Calculations on orthorhombic La1 N2 O1 Ta1 in Pmc2₁, #26 with r2SCAN meta-GGA yield an average phonon frequency of the La atoms of 119 cm-1, an average phonon frequency of the Ta atoms of 170 cm-1, an average phonon frequency of the O atoms of 408 cm-1 and an average phonon frequency of the N atoms of 468 cm-1. Calculations on cubic Au3 Ge6 Pd20 in Fm-3m, #225 with r2SCAN meta-GGA yield an E_f of -0.32 eV/atom. With BEEF-vdW, we obtain for the (10-10) surface of Sc6Zr2Ag in P-62m (14.6 Å film) (remark: doubtful: it includes the strain energy of another functional's geometry) a surface energy of 1.55 J/m^2. Calculations on holes in K3BaCu7S6 in C2/m with r2SCAN + spin-orbit coupling (remark: The undoped crystal's own electrons and holes change the coefficient by 10 μV/K or more up to 10¹⁸ per cm³ at 300 K, up to 10¹⁹ at 600 K and up to 10²⁰ at 900 K, and the second set's often at heavier doping and lower temperature too. Those values, of which some even have their sign reversed, hang on the gap, and on giving electrons and holes the same relaxation time. r2SCAN usually makes a gap too narrow. HSE06 gives these bands a gap of 1.12 eV) yield a maximum PF/τ at 300 K of 8.4 ×10¹⁰ W/(m K² s), a maximum PF/τ at 600 K of 19 ×10¹⁰ W/(m K² s) and a maximum PF/τ at 900 K of 25 ×10¹⁰ W/(m K² s). Calculations on rhombohedral Br1 In2 Li1 S3 in R-3m, #166 with r2SCAN meta-GGA yield an energy above the convex hull of 32 meV per atom, an energy of cohesion of 3.38 eV/atom and a calculated density of 4.24 g/cm^3. With r2SCAN meta-GGA, we obtain for tetragonal Al1 Pd3 Sn4 Sr2 in P-4m2, #115 a calculated density of 7.05 g/cm^3. Calculations on a missing silicon atom in alpha-quartz SiO₂ with HSE06 hybrid DFT (remark: v_Si(-4) may not be converged; shallow levels aren't counted) yield a lowest stable charge state q_min of -4 e. Calculations on NbMo2 in Cmmm with mBEEF yield a DOS within ~0.2 eV of EF of 0.519 states/eV per atom.